{"formula": "Ba3Al2Si3", "sg": "P-62m", "xc": "the RPA on the rivals' mixture (on r2SCAN's orbitals)", "ΔE_RPA relative to the competing phase mixture [meV per atom]": 82}
{"formula": "cadmium telluride (CdTe₂)", "sg": "Pa-3", "xc": "the RPA on the rivals' mixture (on r2SCAN's orbitals)", "ΔE_RPA relative to the competing phase mixture [meV per atom]": 42}